Computed values

When Ba₂GaPd₃ (No. 63) is calculated with DFT (r2SCAN), the unit-cell volume (Z = 4) is 630.7 Å³ and the volume per atom is 26.28 Å³.
We ran r2SCAN+rVV10 on Ag₂CaGeSe₄ (No. 31) and found that its unit-cell volume (16 atoms) is 430.4 Å³ and its volume per atom is 26.90 Å³.
We ran DFT (r2SCAN) on C₄CoNaO₄ (No. 119) and found that its unit-cell volume is 297.6 Å³ and its number of formula units Z is 2.
We ran SevenNet-l3i5 (machine-learned potential) on Cd₆S₃Se₂Te (No. 8) and found that its unit-cell volume (Z = 2) is 695.4 Å³.
We ran SevenNet-l3i5+D3(BJ) (machine-learned potential) on CF₂In₂ (No. 166) and found that its unit-cell volume (hexagonal axes, 15 atoms) is 216.2 Å³.
We ran DFT (r2SCAN) on Co₂Sc₁₃ (No. 2) and found that its unit-cell volume (15 atoms) is 344.2 Å³.
We ran MACE-MPA-0 (machine-learned potential) on PtTa₇ (No. 139) and found that its unit-cell volume (Z = 2) is 284.7 Å³.
When Ag₄Zn₂Zr₃ (No. 66) is calculated with DFT (r2SCAN), the unit-cell volume (36 atoms) is 644.4 Å³.
When PbSi3C3Sn (Pm) is calculated with r2SCAN+rVV10, the unit-cell volume (Z = 1) is 126.6 Å³.
When CaS₂ (No. 164) is calculated with vdW-DF-C09, the unit-cell volume is 66.67 Å³ and the number of formula units Z is 1.
When HgZnS2 (P3m1) is calculated with PET-OMat-S (machine-learned potential), the unit-cell volume is 281.1 Å³ and the number of atoms in the cell is 12.
When CsCl-type AlIr is calculated with PET-MAD-S 1.6 (machine-learned potential), the unit-cell volume (2 atoms) is 26.94 Å³.